[PW91] VH2 (Fm-3m), on the lattice of NbH2: calculated band gap = 0.00 eV
[HSE06] Lu2In2Hf3O12 (P-1): calculated band gap = 4.96 eV
[WC] VZn3 (Pm-3m), -3% biaxial strain in the (001) plane: calculated band gap = 0.00 eV
[r2SCAN] lead thorium selenide PbThSe (#139): calculated band gap = 0.00 eV